{"formula": "orthorhombic Ag2Pd2Y3", "sg": "Cmmm", "xc": "r²SCAN", "states at the Fermi level per eV per atom of its element (Y 4d)": 0.88, "states at the Fermi level per eV per atom of its element (Pd 4d)": 0.12, "states at the Fermi level per eV per atom of its element (Ag 4d)": 0.054}
{"formula": "orthorhombic Mo5NbW6", "sg": "Immm", "xc": "r²SCAN", "calculated band gap with spin-orbit coupling [eV]": 0.00}